DFT results

Y4BSeS2 (Cmmm)
functional: DFT (PBEsol)
unit cell volume: 331.7 Å³
number of atoms in the cell: 16
volume per atom: 20.73 Å³

Fe2Ac3Sb6 (P2/c)
functional: DFT (r2SCAN)
unit cell volume (44 atoms): 1302 Å³
volume per atom: 29.60 Å³

Sn3CoAg8Te4S8 (Fmm2)
functional: r2SCAN+rVV10
unit cell volume (96 atoms): 2471 Å³

CuS (F-43m)
functional: DFT (r2SCAN)
unit cell volume (Z = 4): 137.8 Å³

rock-salt KBr
functional: DFT (PBEsol)
unit cell volume: 281.7 Å³
number of atoms in the cell: 8

Ni3Ga (Pm-3m)
functional: hybrid DFT (HSE06)
remark: doubtful
unit-cell volume (Z = 1): 45.18 Å³

C18H10Cl2O2Se2 (P21/c)
functional: HSE06+D3
volume of the conventional unit cell: 805.4 Å³
number of formula units Z: 2

CsBH4S4 (Cc)
functional: DFT (r2SCAN)
unit cell volume: 924.0 Å³
number of atoms in the cell: 40
volume per atom: 23.10 Å³

TaHfCa2Sb4 (P2/m)
functional: DFT (PBEsol)
cell volume (8 atoms): 208.1 Å³

GaY2As (Cmcm)
functional: DFT (r2SCAN)
unit-cell volume: 392.5 Å³
number of formula units Z: 4

Rb2NiPd2O6 (C2/m)
functional: r2SCAN+U
unit cell volume: 314.4 Å³
number of atoms in the cell: 22

Ir2NbVO8 (Pmmm)
functional: DFT (PBEsol)
unit cell volume (12 atoms): 127.9 Å³